First-principles data

intermetallic Au10Zn2Bi in No. 69 was studied in r²SCAN, where its mean Bader charge (Au) equals -0.20 e, its mean Bader charge (Zn) equals 0.64 e and its mean Bader charge (Bi) equals 0.74 e.

the calcium silver copper chloride CaAgCu2Cl6 in No. 2 was studied in r2SCAN+U, where its mean Bader charge (Ag) equals 0.67 e, its mean Bader charge (Ca) equals 1.60 e, its mean Bader charge (Cu) equals 0.81 e and its mean Bader charge (Cl) equals -0.65 e.

the barium lanthanum iron sulfide BaLa2FeS5 in No. 140 was studied in r²SCAN, where its mean Bader charge (Ba) equals 1.53 e, its mean Bader charge (La) equals 1.88 e, its mean Bader charge (Fe) equals 1.04 e and its mean Bader charge (S) equals -1.27 e.

Y3Ni7Rh2 in R-3m was studied in r²SCAN, where its mean Bader charge (Y) equals 1.60 e, its mean Bader charge (Ni) equals -0.51 e and its mean Bader charge (Rh) equals -0.64 e.

TlPbSnBr6 in P-31c was studied in r2SCAN+rVV10, where its mean Bader charge (Tl) equals 0.72 e, its mean Bader charge (Pb) equals 1.21 e, its mean Bader charge (Sn) equals 1.44 e and its mean Bader charge (Br) equals -0.56 e.

the nickel rhodium zinc carbide NiRh2ZnC in No. 123 was studied in r²SCAN, where its mean Bader charge (Ni) equals 0.35 e, its mean Bader charge (Rh) equals -0.01 e, its mean Bader charge (Zn) equals 0.52 e and its mean Bader charge (C) equals -0.84 e.

the lithium barium technetium nitride Li3BaTcN3 in No. 148 was studied in r²SCAN, where its mean Bader charge (Li) equals 0.87 e, its mean Bader charge (Ba) equals 1.31 e, its mean Bader charge (Tc) equals 1.07 e and its mean Bader charge (N) equals -1.66 e.

Within r²SCAN, SrPd4Si2 in P42/mnm is found to have a mean Bader charge (Sr) of 1.37 e, a mean Bader charge (Pd) of -0.53 e and a mean Bader charge (Si) of 0.37 e.

Within r2SCAN+rVV10, C20H16Br2 in No. 2 is found to have a mean Bader charge (C) of -0.03 e, a mean Bader charge (H) of 0.06 e and a mean Bader charge (Br) of -0.20 e.

the strontium lead manganese oxide Sr2PbMnO6 in No. 14 was studied in r2SCAN+U, where its mean Bader charge (Sr) equals 1.62 e, its mean Bader charge (Pb) equals 2.13 e, its mean Bader charge (Mn) equals 2.02 e and its mean Bader charge (O) equals -1.23 e.

the cerium thorium oxide Ce2ThO6 in No. 71 was studied in r²SCAN, where its mean Bader charge (Ce) equals 2.40 e, its mean Bader charge (Th) equals 2.77 e and its mean Bader charge (O) equals -1.26 e.

Within r2SCAN+rVV10, SnK2Te2S in No. 12 is found to have a mean Bader charge (K) of 0.83 e, a mean Bader charge (Sn) of 0.99 e, a mean Bader charge (Te) of -0.76 e and a mean Bader charge (S) of -1.13 e.

Within r²SCAN, the calcium platinum phosphide Ca2Pt8P in No. 38 is found to have a mean Bader charge (Ca) of 1.49 e, a mean Bader charge (Pt) of -0.41 e and a mean Bader charge (P) of 0.33 e.

the titanium chromium phosphide TiCr5P3 in No. 11 was studied in r²SCAN, where its mean Bader charge (Ti) equals 1.45 e, its mean Bader charge (Cr) equals 0.64 e and its mean Bader charge (P) equals -1.55 e.

intermetallic Ti4CuAu3 in No. 99 was studied in r²SCAN, where its mean Bader charge (Ti) equals 0.95 e, its mean Bader charge (Cu) equals -0.46 e and its mean Bader charge (Au) equals -1.11 e.

C12H10Br2 in No. 15 was studied in r2SCAN+rVV10, where its mean Bader charge (C) equals -0.02 e, its mean Bader charge (H) equals 0.05 e and its mean Bader charge (Br) equals -0.11 e.

the yttrium silver bismuth sulfide YAgBi2S5 in No. 36 was studied in r2SCAN+rVV10, where its mean Bader charge (Ag) equals 0.38 e, its mean Bader charge (Y) equals 2.00 e, its mean Bader charge (Bi) equals 1.34 e and its mean Bader charge (S) equals -1.01 e.

Within r²SCAN, Ba3Ca4Au4 in Immm is found to have a mean Bader charge (Ba) of 1.12 e, a mean Bader charge (Ca) of 1.22 e and a mean Bader charge (Au) of -2.06 e.

the bismuth tin selenide Bi2Sn2Se5 in No. 164 was studied in r2SCAN+rVV10, where its mean Bader charge (Bi) equals 1.08 e, its mean Bader charge (Sn) equals 0.94 e and its mean Bader charge (Se) equals -0.81 e.

Ti3AlO in Pm-3m was studied in r²SCAN, where its mean Bader charge (Ti) equals 0.96 e, its mean Bader charge (Al) equals -1.30 e and its mean Bader charge (O) equals -1.58 e.

intermetallic Pd5CuAu4 in No. 123 was studied in r²SCAN, where its mean Bader charge (Pd) equals 0.00 e, its mean Bader charge (Cu) equals 0.27 e and its mean Bader charge (Au) equals -0.07 e.

the tantalum carbide Ta4C3 in No. 12 was studied in r²SCAN, where its mean Bader charge (Ta) equals 1.47 e and its mean Bader charge (C) equals -1.96 e.

Within r²SCAN, LaGaTeO6 in P-31c is found to have a mean Bader charge (La) of 2.32 e, a mean Bader charge (Ga) of 2.02 e, a mean Bader charge (Te) of 3.44 e and a mean Bader charge (O) of -1.30 e.

the rubidium neptunium plutonium sulfide Rb3Np2PuS6 in No. 12 was studied in r2SCAN+rVV10, where its mean Bader charge (Rb) equals 0.79 e, its mean Bader charge (Np) equals 1.89 e, its mean Bader charge (Pu) equals 1.79 e and its mean Bader charge (S) equals -1.33 e.